We ran r2SCAN+rVV10 on K2BaCaCl6 (P21/c) and found that its conventional cell volume is 619.2 Å³ and its number of atoms in the cell is 20.